{"compound": "rhombohedral Na5H4F", "space_group": "R-3m", "system": "under biaxial strain of +0.5% in the (0001) plane", "method": "PBEsol", "CBM effective mass [m₀]": 0.50}
{"compound": "YHfRu2", "space_group": "P4/mmm", "method": "r2SCAN", "interband ε_2 at 0.5 eV": 24, "interband ε_2 at 0.75 eV": 10, "interband ε_2 at 1 eV": 7.9, "interband ε_2 at 1.25 eV": 10, "interband ε_2 at 1.5 eV": 22, "interband ε_2 at 2 eV": 18}
{"compound": "P21/m Ta2Se3(10-1) on Fm-3m Li2Se(110)", "method": "r2SCAN+rVV10", "minimum interfacial distance [Å]": 2.78, "interfacial dipole energy [eV]": 0.182}
{"compound": "orthorhombic Gd2WO6", "space_group": "P212121", "system": "at a temperature of 300 K", "method": "r2SCAN", "median mean free path of heat-carrying phonons [nm]": 50, "median velocity of the phonons responsible for heat conduction [km/s]": 2.4, "median lifetime of the phonons responsible for heat conduction [ps]": 18}
{"compound": "triclinic La8V7MoO32", "space_group": "P1", "method": "HSE06", "remark": "the magnetic order is undecided", "maximum local magnetic moment [μB]": 0.41, "magnetisation μ_0M [T]": 0.02}
{"compound": "orthorhombic Zr2Cu2Ga3", "space_group": "Cmcm", "method": "r2SCAN", "shear modulus μ [GPa]": 76.6, "elastic modulus (E) [GPa]": 192, "transverse contraction ratio": 0.25, "density ρ [g/cm3]": 7.54, "bulk modulus [GPa]": 130, "A_U": 0.33}
{"compound": "orthorhombic Pt2Ge3", "space_group": "Pnma", "system": "(410) face, outermost layer Ge, subsurface Pt", "method": "r2SCAN", "out-of-plane displacement of outer germanium atoms (positive away from the slab centre) [Å]": -0.38}
{"compound": "monoclinic Mn2Pu5S12", "space_group": "C2/m", "method": "r2SCAN", "magnetic moment at the Mn site [μB]": 3.38}